Computed values

| formula | space group | case | theory | remark | net moment [μB per atom] |
|---|---|---|---|---|---|
| tetragonal Li2CePuF8 | I-4 | - | r2SCAN+U | - | 0.50 |
| (100) tetragonal MnPt7Si2 surface | I4/mmm | 3.9 Å film | HSE06 hybrid DFT | not the ground state | 0.51 |
| orthorhombic Zr6Si | Pbcm | - | r2SCAN meta-GGA | - | 0.00 |
| triclinic LiMnCl4 | P-1 | - | r2SCAN+U+rVV10 | - | 0.00 |
| B20 cobalt monosilicide | P2_13 | - | DFT (PBEsol) | - | 0.00 |
| Ca3Co2Te2O12 | P1 | - | r2SCAN+U | - | 0.00 |
| triclinic MgMn2Fe2(PO4)4 | P1 | - | r2SCAN+U | - | 0.00 |
| tetragonal MnCoNi2 | I4/mmm | - | r2SCAN meta-GGA | - | 1.71 |
| ferberite (iron tungstate) | P2/c | - | r2SCAN+U | - | 0.00 |
| monoclinic Na3Np4O12 | C2/c | - | r2SCAN meta-GGA | - | 0.00 |
| tetragonal PtTl2 | I4/mcm | - | r2SCAN meta-GGA | - | 0.00 |
| monoclinic tantalum diantimonide | C2/m | - | optB86b-vdW | - | 0.00 |
| monoclinic BaSb2P | C2/m | - | r2SCAN+rVV10 | - | 0.00 |
| PaAsSe | P4/nmm | - | r2SCAN+rVV10 | - | 0.00 |
| tetragonal Li3MoO4 | I-42m | - | r2SCAN meta-GGA | - | 0.00 |
| rhombohedral MgW6O12 | R-3 | - | r2SCAN meta-GGA | - | 0.00 |
| rhombohedral Ni2MnTi3(PO4)6 | R3 | - | r2SCAN+U | - | 0.00 |
| tetragonal Y3Co2Ag | P4/mmm | - | r2SCAN meta-GGA | - | 0.00 |
| orthorhombic Sr2ZnO2(SO4) | Pca2_1 | - | r2SCAN meta-GGA | - | 0.00 |
| (101) tetragonal CrRu5Si4 surface | P4/mmm | 8.5 Å film | DFT (PBEsol) | not the ground state | 0.06 |
| tetragonal Sc6MgAl | P4/mmm | - | r2SCAN meta-GGA | - | 0.44 |
| hexagonal tantalum monosulfide | P-6m2 | - | r2SCAN meta-GGA | - | 0.00 |
| Mg8Sc15CrO32 | R-3m | - | PBE0 | the magnetic order is undecided | 0.05 |
| TiO2 | C2 | - | r2SCAN meta-GGA | - | 0.00 |
| monoclinic Cu2ZnB2O6 | P2_1/c | - | r2SCAN+U | - | 0.00 |
| monoclinic MgGa(BO3)(CO3) | P2/c | - | r2SCAN+rVV10 | - | 0.00 |
| triclinic LiCo5Mn6Si12N24 | P1 | - | r2SCAN meta-GGA | - | 0.08 |
| tetragonal Co4Ni4Ir | I4/mmm | - | r2SCAN meta-GGA | - | 1.25 |
| V3Te2Se | Cmcm | - | r2SCAN+rVV10 | - | 0.00 |
| tetragonal MoCo2Pt | I4/mmm | at 7.5 GPa | TPSS | - | 0.00 |
| tetragonal Ti4Ta7Mn | P4/mmm | - | r2SCAN meta-GGA | - | 0.00 |
| Ba3Mn2Sc2Si2O5 | I4/mmm | - | r2SCAN meta-GGA | the magnetic order is undecided | 0.47 |